DFT results

Li4Ni3Fe(PO4)4 (space group Pm); r²SCAN+U; volume of the unit cell: 278.6 Å³; number of formula units Z: 1; volume per atom: 9.950 Å³
TiTaTe4 (space group P2/m, no. 10); r²SCAN+rVV10; volume of the unit cell: 164.5 Å³; number of atoms in the cell: 6
Fe2Ga9 (space group I4/mmm, no. 139); r²SCAN; volume of the unit cell: 369.2 Å³; number of atoms in the cell: 22
Mn5Au (space group P-62m); OFR2 (remark: doubtful); volume of the unit cell: 88.70 Å³; number of atoms in the cell: 6; volume per atom: 14.78 Å³